First-principles data

At the r²SCAN level, MgZn2O3 (space group Cc) shows a Fröhlich coupling constant αh of 3.2 and an electron Fröhlich coupling constant of 0.96.